Simulation summary

At the rVV10 level, Au2CS3 in P21/m shows a conventional cell volume of 255.0 Å³ and a number of formula units Z of 2.
According to r2SCAN meta-GGA, ordered Mg₀.₄Hg₀.₂Zn₀.₄Se in I4̄m2 has a conventional cell volume of 507.9 Å³ and a number of atoms in the cell of 20.
At the GGA-PBE level, Zr2GeO6 in P-3m1 shows a conventional cell volume (9 atoms) of 95.58 Å³.
At the r2SCAN meta-GGA level, Mn₅Fe in Cmmm (remark: doubtful: two programs disagree under PBEsol) shows a conventional cell volume of 178.4 Å³, a number of formula units Z of 2 and a volume per atom of 14.87 Å³.
According to r2SCAN meta-GGA, K₄Nb₂O₇ in C2/m has a conventional cell volume of 506.5 Å³ and a number of atoms in the cell of 26.
At the r2SCAN meta-GGA level, LaCuIn in P6̄2m shows a conventional cell volume of 211.7 Å³ and a number of atoms in the cell of 9.
According to SevenNet-0 (machine-learned potential), CTi2O6 in C222 has a conventional cell volume (18 atoms) of 277.5 Å³ and a volume per atom of 15.42 Å³.
According to r2SCAN+rVV10, ScAl₃C₃ in P6₃/mmc has a conventional cell volume (14 atoms) of 161.5 Å³.
At the Stillinger-Weber (force field) level, ordered Hg₀.₁₂₅Zn₀.₈₇₅Se in P3m1 shows a conventional cell volume of 374.3 Å³ and a number of atoms in the cell of 16.
At the vdW-DF-cx level, TaGe2 in P6222 shows a conventional cell volume (9 atoms) of 145.8 Å³.
According to r2SCAN meta-GGA, Cs2TeCl4Br2 in I4/mmm has a conventional cell volume of 621.1 Å³ and a number of atoms in the cell of 18.
At the r2SCAN meta-GGA level, bct Sn in I4/mmm shows a conventional cell volume of 54.56 Å³, a number of atoms in the cell of 2 and a volume per atom of 27.28 Å³.
At the SevenNet-0+D3(BJ) (machine-learned potential) level, C8H9BrN2O3 in P-1 (remark: doubtful: it relaxed to a cell whose proportions differ from the given one's by over 8%) shows a conventional cell volume (Z = 2) of 487.8 Å³ and a volume per atom of 10.61 Å³.
According to r2SCAN+rVV10, SrHgNpI₆ in P312 has a conventional cell volume of 416.5 Å³ and a number of formula units Z of 1.
According to r2SCAN meta-GGA, Y₂Mn₁₂P₇ in P6̄ has a conventional cell volume (Z = 1) of 296.7 Å³.
According to r2SCAN meta-GGA, Ni5CuGe3 in P63/mcm has a conventional cell volume of 210.2 Å³ and a number of atoms in the cell of 18.